First-principles data

cubic LaNiO3 was studied in DFT (r2SCAN), where its unit-cell volume (5 atoms) equals 55.12 Å³.
Within r²SCAN+rVV10, triclinic CuCdCl4·4H2O (P-1) is found to have a unit cell volume (18 atoms) of 220.7 Å³.
Within PET-OMat-S (machine-learned potential), Ta4ReWMn2 (Pmm2) is found to have a volume of the unit cell of 125.1 Å³ and a number of atoms in the cell of 8.
orthorhombic AuLiAl4 (Cccm) was studied in PET-OMat-S (machine-learned potential), where its cell volume V (24 atoms) equals 396.5 Å³.
monoclinic CaNiNpO6 (C2/c) was studied in r²SCAN+U, where its cell volume V equals 473.8 Å³ and its number of atoms in the cell equals 36.
Within DFT (r2SCAN), tetragonal Zn2TcO4 (P4_122) is found to have a unit cell volume of 311.4 Å³ and a number of atoms in the cell of 28.
Within DFT-LDA, monoclinic Pb2GeSiO8 (C2/m) is found to have a conventional cell volume (24 atoms) of 263.7 Å³.
Within MACE-MPA-0+D3(BJ) (machine-learned potential), orthorhombic SnGeO4 (Pmmm) is found to have a volume of the conventional unit cell of 132.7 Å³, a number of formula units Z of 2 and a volume per atom of 11.06 Å³.
Ti2WZn (P4/mmm) was studied in DFT (r2SCAN), where its volume of the conventional unit cell (4 atoms) equals 63.08 Å³.
Within DFT (PBEsol), orthorhombic Cr5Co (Cmmm) (remark: doubtful) is found to have a volume of the unit cell of 133.4 Å³ and a number of atoms in the cell of 12.
Within DFT (PBEsol), tetragonal YbSnWO6 (P4mm) is found to have a conventional cell volume of 120.6 Å³ and a number of formula units Z of 1.
hexagonal Ba3MoN3 (P6_3/m) was studied in DFT (r2SCAN), where its cell volume (Z = 2) equals 344.0 Å³ and its volume per atom equals 24.57 Å³.